According to HSEsol, GdPd in #63 has a unit-cell volume (8 atoms) of 178.6 Å³. According to r2SCAN, hexagonal Mg2Ni has a unit-cell volume (18 atoms) of 301.0 Å³. At the r2SCAN level, Rh8V in #139 shows a unit-cell volume (Z = 2) of 244.9 Å³. At the r2SCAN+rVV10 level, TlVOBr3Cl in P1 shows a unit-cell volume of 172.4 Å³ and a number of atoms in the cell of 7. At the LDA level, CrB-type vanadium monoboride shows a unit-cell volume (8 atoms) of 69.11 Å³ and a volume per atom of 8.639 Å³. At the r2SCAN level, ordered Ga0.5In0.5Se in #160 shows a unit-cell volume (hexagonal axes) of 299.5 Å³ and a number of atoms in the cell of 12. According to r2SCAN, Bi2CaO6 in #136 has a unit-cell volume of 254.0 Å³ and a number of atoms in the cell of 18. According to PBEsol, MnTaMoIr in P-43m has a unit-cell volume (16 atoms) of 236.5 Å³. At the r2SCAN level, AgMgSr6 in #139 shows a unit-cell volume of 711.2 Å³ and a number of formula units Z of 2. According to r2SCAN, Zn3CoTaN4 in P21/c has a unit-cell volume (36 atoms) of 460.8 Å³. According to PBEsol, C3Hf2Zr in #139 has a unit-cell volume of 148.7 Å³ and a number of formula units Z of 2. At the r2SCAN+D3(BJ) level, FIrSe in #160 shows a unit-cell volume (hexagonal axes, Z = 3) of 154.3 Å³. According to r2SCAN, CuPd3 in #47 has a unit-cell volume of 56.69 Å³ and a number of atoms in the cell of 4. At the r2SCAN+D4 level, hexabromodisilane in #12 shows a unit-cell volume (Z = 4) of 546.1 Å³. According to PBE+U, FeO6Si2Zn in #15 has a unit-cell volume (Z = 4) of 468.8 Å³. According to r2SCAN+rVV10, Cu2SiTe4Zn in #82 has a unit-cell volume of 419.2 Å³, a number of formula units Z of 2 and a volume per atom of 26.20 Å³.